Simulation summary

compound  symmetry  case  theory  result  observed
Cs2Mg2Br3I3  Pm  -  PBEsol  lattice constant a 7.830 Å; lattice constant b 6.707 Å; lattice constant c 7.870 Å; β of the conventional cell 118.8 °  -
MoSeTe  P63mc  -  PBE+D3(BJ)  lattice constant a 3.386 Å; lattice constant c 13.17 Å; density 7.685 g/cm³; mean distance to the nearest neighbour 2.596 Å  -
ordered Ga0.5Al0.5P  Cm  -  PBE  lattice constant a 20.16 Å; lattice constant b 3.887 Å; lattice constant c 6.389 Å; β of the conventional cell 90.00 °  -
ordered Ga0.5Al1.5O3  R3  Si dopant on an Al site (Si(Al)) (site 1 of 3), 1 out of 12  PBEsol  lattice constant a 4.856 Å; lattice constant c 13.11 Å; mean distance from the doped site to its 6 nearest neighbours 1.836 Å; change in volume per atom 0.918 %  -
AuIn2  Fm-3m  ε_biax = +2% in the (111) plane  PBEsol  lattice constant a 6.595 Å; density 9.886 g/cm³; mean distance to the nearest neighbour 2.817 Å; shortest distance from In to its first shell of neighbours 2.817 Å; longest distance from In to its first shell of neighbours 2.869 Å; strain normal to the (111) plane -1.703 %  unstrained AuIn2 (C1 (fluorite or antifluorite type), Fm-3m): a = 6.5 Å; unstrained AuIn2 (Fm-3m): density = 10.3 g/cm³
ZrTi2GeO8  Pm  -  r2SCAN  lattice constant a 6.000 Å; lattice constant b 3.781 Å; lattice constant c 9.090 Å; density 3.122 g/cm³; mean distance to the nearest neighbour 1.837 Å; β of the conventional cell 91.68 °  -
rock-salt SrSe  Fm-3m  -  PBEsol  lattice constant a 6.196 Å; density 4.653 g/cm³; mean distance to the nearest neighbour 3.098 Å; mean distance from Sr to its 6 nearest neighbours 3.098 Å  a = 6.23 Å (cF8), density = 4.544 g/cm³
rock-salt CaO  -  -  PBEsol  lattice constant a 4.768 Å; density 3.436 g/cm³; mean distance to the nearest neighbour 2.384 Å; mean distance from O to its 6 nearest neighbours 2.384 Å  a = 4.8 Å (sodium chloride structure, 298 K), density = 3.3453 g/cm³ (rock salt, 299 K, X-ray density)
SiC  P-6m2  -0.5% biaxial strain in the (0001) plane  rev-vdW-DF2  lattice constant a 3.086 Å; lattice constant c 6.628 Å; density 2.435 g/cm³; mean distance to the nearest neighbour 1.782 Å; shortest distance from Si to its first shell of neighbours 1.782 Å; longest distance from Si to its first shell of neighbours 1.782 Å  unstrained SiC (4H, P63mc): density = 3.22 g/cm³ (298 K, from lattice parameters)
TiSi2C3  I-4m2  ε_biax = +1% in the (001) plane  PBEsol  lattice constant a 3.175 Å; lattice constant c 13.47 Å; density 3.426 g/cm³; mean distance to the nearest neighbour 1.922 Å; shortest distance from Si to its first shell of neighbours 1.898 Å; longest distance from Si to its first shell of neighbours 1.921 Å  -
α-NaCoO2  -  -  PBEsol  lattice constant a 2.890 Å; lattice constant c 15.38 Å; density 5.100 g/cm³; mean distance to the nearest neighbour 2.023 Å  a = 2.88, c = 15.58 Å (rhombohedral, ABCABC oxygen packing, powder)
ordered MoS1.25Se0.75  P3m1  Fe dopant on a Mo site (Fe(Mo)) (site 3 of 4), x_Fe = 8.33%  rev-vdW-DF2  lattice constant a 3.211 Å; lattice constant c 25.07 Å; mean distance from the doped site to its 6 nearest neighbours 2.376 Å; change in volume per atom -0.718 %  -